BAsSe4 in I-4
functional: r2SCAN+rVV10
EFG V$_{zz}$ (B): 0.16 ×10²¹ V/m²
B quadrupolar asymmetry parameter η$_{Q}$: 0.00
magnitude of C$_{Q}$(B): 0.157 MHz
highest pure quadrupole resonance frequency of boron: 0.079 MHz
EFG V$_{zz}$ (As): 0.48 ×10²¹ V/m²
As quadrupolar asymmetry parameter η$_{Q}$: 0.00

ScNi4Cu2 in I4/mmm
functional: r2SCAN meta-GGA
EFG V$_{zz}$ (Sc): -0.54 ×10²¹ V/m²
Sc quadrupolar asymmetry parameter η$_{Q}$: 0.00
magnitude of C$_{Q}$(Sc): 2.85 MHz
highest pure quadrupole resonance frequency of scandium: 0.611 MHz
EFG V$_{zz}$ (Ni): 3.91 ×10²¹ V/m²
Ni quadrupolar asymmetry parameter η$_{Q}$: 0.27

Sr2ZnTiS5 in Cmc21
functional: r2SCAN meta-GGA
EFG V$_{zz}$ (Zn): 8.25 ×10²¹ V/m²
Zn quadrupolar asymmetry parameter η$_{Q}$: 0.34
magnitude of C$_{Q}$(Zn): 24.3 MHz
highest pure quadrupole resonance frequency of zinc: 7.14 MHz
EFG V$_{zz}$ (Ti): -4.08 ×10²¹ V/m²
Ti quadrupolar asymmetry parameter η$_{Q}$: 0.37

AgMnSe$_{2}$O$_{8}$ in C2/m, monoclinic
functional: r2SCAN meta-GGA
EFG V$_{zz}$ (Ag): -5.09 ×10²¹ V/m²
Ag quadrupolar asymmetry parameter η$_{Q}$: 0.33
EFG V$_{zz}$ (Mn): 5.48 ×10²¹ V/m²
Mn quadrupolar asymmetry parameter η$_{Q}$: 0.13
magnitude of C$_{Q}$(Mn): 43.7 MHz
highest pure quadrupole resonance frequency of manganese: 13.1 MHz

FrHS$_{3}$ in P2$_{1}$, monoclinic
functional: r2SCAN+rVV10
EFG V$_{zz}$ (Fr): -9.04 ×10²¹ V/m²
Fr quadrupolar asymmetry parameter η$_{Q}$: 0.83
EFG V$_{zz}$ (H): 1.25 ×10²¹ V/m²
H quadrupolar asymmetry parameter η$_{Q}$: 0.13
magnitude of C$_{Q}$(H): 0.086 MHz
highest pure quadrupole resonance frequency of hydrogen: 0.068 MHz

V$_{3}$Tl$_{2}$LiF$_{12}$ in R$\bar{3}$m, rhombohedral
functional: r2SCAN+U
EFG V$_{zz}$ (V): 6.71 ×10²¹ V/m²
V quadrupolar asymmetry parameter η$_{Q}$: 0.95
magnitude of C$_{Q}$(V): 8.44 MHz
highest pure quadrupole resonance frequency of vanadium: 1.64 MHz

CaRuAl11 in C2/m
functional: r2SCAN meta-GGA
EFG V$_{zz}$ (Ca): 0.83 ×10²¹ V/m²
Ca quadrupolar asymmetry parameter η$_{Q}$: 0.62
magnitude of C$_{Q}$(Ca): 0.823 MHz
highest pure quadrupole resonance frequency of calcium: 0.169 MHz
EFG V$_{zz}$ (Ru): 0.91 ×10²¹ V/m²
Ru quadrupolar asymmetry parameter η$_{Q}$: 0.89

VBaKCl$_{6}$ in P$\bar{3}$1c, trigonal
functional: r2SCAN+U+rVV10
EFG V$_{zz}$ (Cl): 8.74 ×10²¹ V/m²
Cl quadrupolar asymmetry parameter η$_{Q}$: 0.42
magnitude of C$_{Q}$(Cl): 17.3 MHz
highest pure quadrupole resonance frequency of chlorine: 8.87 MHz

WCr$_{2}$CuO$_{8}$ in Cmmm, orthorhombic
functional: r2SCAN+U
EFG V$_{zz}$ (Cu): -22.7 ×10²¹ V/m²
Cu quadrupolar asymmetry parameter η$_{Q}$: 0.12
magnitude of C$_{Q}$(Cu): 121 MHz
highest pure quadrupole resonance frequency of copper: 60.4 MHz
EFG V$_{zz}$ (Cr): 5.04 ×10²¹ V/m²
Cr quadrupolar asymmetry parameter η$_{Q}$: 0.70

Cs2TlAsCl6 in P21/c
functional: r2SCAN+rVV10
EFG V$_{zz}$ (As): 0.032 ×10²¹ V/m²
As quadrupolar asymmetry parameter η$_{Q}$: 0.62
magnitude of C$_{Q}$(As): 0.244 MHz
highest pure quadrupole resonance frequency of arsenic: 0.129 MHz

TaNaRb$_{2}$S$_{4}$ in P$\bar{1}$, triclinic
functional: r2SCAN+rVV10
EFG V$_{zz}$ (Na): -0.39 ×10²¹ V/m²
Na quadrupolar asymmetry parameter η$_{Q}$: 0.75
magnitude of C$_{Q}$(Na): 0.976 MHz
highest pure quadrupole resonance frequency of sodium: 0.532 MHz
EFG V$_{zz}$ (Ta): 6.29 ×10²¹ V/m²
Ta quadrupolar asymmetry parameter η$_{Q}$: 0.64

YNaTeS in R3m, rhombohedral
functional: r2SCAN+rVV10
EFG V$_{zz}$ (Te): 4.61 ×10²¹ V/m²
Te quadrupolar asymmetry parameter η$_{Q}$: 0.00
EFG V$_{zz}$ (S): -1.11 ×10²¹ V/m²
S quadrupolar asymmetry parameter η$_{Q}$: 0.00
magnitude of C$_{Q}$(S): 1.87 MHz
highest pure quadrupole resonance frequency of sulfur: 0.934 MHz